Calculated properties

Q: What does r2SCAN give for the (101) stannite-type CuZn₂GaS₄ surface (top layer half a layer of Cu, then S, from the bulk band edges)?
A: The surface ionization energy is 5.55 eV.

Q: What does r2SCAN give for a nearest-neighbor Sr_Hf–Ta_Hf pair in HfZrO₄ (hafnium zirconate) (Pc) (compositionally ordered alloy)?
A: The transition level above valence band (-1/-2) is 4.28 eV and the transition level above valence band (-2/-3) is 4.41 eV.

Q: What does optB88-vdW give for the point defect Na_Ca in Ca₂MoO₅ (C2) (1 out of 8)?
A: The calculated gap between filled and empty levels is 0.717 eV.

Task: estimate the r2SCAN result for the (100) Y₃Au₂In surface (P4/mmm) (top layer half a layer of Au₂In, then 3 Y).
Answer: tensile surface stress averaged over directions 0.6 N/m

Q: What does r2SCAN give for Ca₅SnS₆ (C2/m) (T/K = 300)?
A: The frequency below which heat is carried (50%) is 62 cm-1 and the frequency below which heat is carried (90%) is 221 cm-1.

Q: What does r2SCAN give for the 99Ru Mössbauer parameters of MgNiRuGe (F4̄3m)?
A: The isomer shift against Ru metal (Ru) is -0.56 mm/s and the quadrupole coupling (Ru) is 0.00 mm/s.

Task: estimate the r²SCAN+rVV10 result for Tl₂OsBr₄F₂ (C2/m).
Answer: mean Bader charge (Tl) 0.75 e, mean Bader charge (Os) 1.60 e, mean Bader charge (Br) -0.44 e and mean Bader charge (F) -0.66 e

Task: estimate the r2SCAN result for ScMg4Pt15 (P4/mmm).
Answer: interband ε2 (0.5 eV) 49, interband ε2 (0.75 eV) 36, interband ε2 (1 eV) 36, interband ε2 (1.25 eV) 32, interband ε2 (1.5 eV) 29 and interband ε2 (2 eV) 26

Task: estimate the r2SCAN result for CaMg₂Rh (Cmcm).
Answer: mean Bader charge (Ca) 1.31 e, mean Bader charge (Mg) 1.10 e and mean Bader charge (Rh) -3.50 e

Q: What does HSE06 give for Nb on Zr's site in ZrSi2O6 (C2/c)?
A: The transition level above valence band (+1/0) is 3.80 eV, the transition level below conduction band (+1/0) is 2.98 eV, the transition level above valence band (0/-1) is 5.44 eV, the transition level below conduction band (0/-1) is 1.34 eV, the transition level above valence band (-1/-2) is 6.43 eV and the transition level below conduction band (-1/-2) is 0.36 eV.

Q: What does PBEsol give for Ni₆Au₃ZnCu₂ (C2/m)?
A: The density of states within about 0.4 eV of the Fermi level is 1.159 states/eV per atom, the spin polarisation near the Fermi level is -31.99 %, the shear modulus (Hill average) is 63.95 GPa, the Young's modulus (Hill average) is 172.8 GPa, the highest zone-centre vibration of the computed cell is 251.9 cm⁻¹ and the largest spin moment on one atom is 0.346 μB.

Q: What does LDA give for Zr₂Co₃Ni (R3̄m) (biaxially strained by +1.5% in the (101̄0) plane, cell otherwise fixed)?
A: The density of states within about 0.2 eV of the Fermi level is 1.321 states/eV per atom.

Q: What does vdW-DF2 give for WV₅N₃ (P3m1)?
A: The density of states within about 0.2 eV of the Fermi level is 0.808 states/eV per atom.

Q: What does r²SCAN with HSE06 band edges give for the point defect Vac_Si in wurtzite carborundum?
A: The transition level above valence band (-2/-3) is 2.76 eV, the transition level below conduction band (-2/-3) is 0.40 eV, the transition level above valence band (-3/-4) is 3.14 eV and the transition level below conduction band (-3/-4) is 0.02 eV.

Q: What does HSE06+SOC give for holes in Ag2PdSnF8 (P-1) (remark: The holes are so heavy that they may hop rather than move in bands, which the calculation assumes)?
A: The Seebeck coefficient at 300 K (doping 1e+18 per cm³) is 764 μV/K, the Seebeck coefficient at 300 K (doping 1e+19 per cm³) is 566 μV/K, the Seebeck coefficient at 300 K (doping 1e+20 per cm³) is 368 μV/K and the Seebeck coefficient at 300 K (doping 1e+21 per cm³) is 171 μV/K.

Task: estimate the r2SCAN result for CrPd₁₄Sn (P4/mmm).
Answer: field gradient Vzz (Cr) 1.11 ×10²¹ V/m², field gradient's asymmetry (Cr) 0.00, quadrupole coupling size (Cr) 4.01 MHz, highest NQR line (Cr) 2.01 MHz, field gradient Vzz (Sn) -1.86 ×10²¹ V/m² and field gradient's asymmetry (Sn) 0.00

Task: estimate the GLLB-SC result for TiSi₃C₄ (P3m1) (P = 7.5 GPa).
Answer: calculated smallest direct gap 2.265 eV

Task: estimate the r²SCAN+rVV10 with HSE06 band edges result for the point defect Seᵢ in olivine-type Ca₂SiSe₄ (defect formation energy minimized over growth conditions).
Answer: formation energy with Fermi level at valence band top (charge +2) -0.07 eV, formation energy with Fermi level at valence band top (charge +1) 0.27 eV, formation energy with Fermi level at valence band top (charge 0) 0.91 eV, formation energy with Fermi level at valence band top (charge -1) 3.29 eV and formation energy with Fermi level at valence band top (charge -2) 5.41 eV

Task: estimate the r²SCAN+U result for TlFeMo₂O₈ (Pnma).
Answer: mean Bader basin volume (Tl) 29.9 Å³, mean Bader basin volume (Fe) 7.5 Å³, mean Bader basin volume (Mo) 10.8 Å³ and mean Bader basin volume (O) 16.0 Å³

Q: What does r²SCAN+SOC give for Ba2Mn3As2O2 (I4/mmm)?
A: The magnetic anisotropy constant is 0.27 MJ/m³ and the magnetic anisotropy energy is 0.10 meV per magnetic atom.

Q: What does r²SCAN shifted to the HSE06 gap give for RbKCrO₄ (P2₁/m)?
A: The onset of direct absorption at 1 per μm is 4.63 eV, the calculated onset above band gap is 0.03 eV, the onset of direct absorption at 10 per μm is 4.71 eV, the direct absorption at 589 nm is 0.00 per μm and the efficiency of an ideal solar cell 0.5 μm thick by direct absorption is 0.0 %.

Task: estimate the r²SCAN shifted to the HSE06 gap result for Ga2(TeO3)3·3H2O (R3c).
Answer: onset of direct absorption at 1 per μm 5.33 eV, calculated onset above band gap 0.03 eV, onset of direct absorption at 10 per μm 5.51 eV, direct absorption at 589 nm 0.00 per μm and efficiency of an ideal solar cell 0.5 μm thick by direct absorption 0.0 %

Task: estimate the HSE06 result for the point defect Y_Ca in fluorite calcium difluoride.
Answer: net spin moment (charge +1) 0 μB

Q: What does r²SCAN shifted to the HSE06 gap give for Zn₄B₂S₆O₂₅ (P3̄)?
A: The onset of direct absorption at 1 per μm is 8.05 eV, the calculated onset above band gap is 1.07 eV, the onset of direct absorption at 10 per μm is 8.56 eV, the direct absorption at 589 nm is 0.00 per μm and the efficiency of an ideal solar cell 0.5 μm thick by direct absorption is 0.0 %.